According to HSEsol, MgHgSn2P4 [No. 82] has a volume of the conventional unit cell of 392.3 Å³ and a number of formula units Z of 2.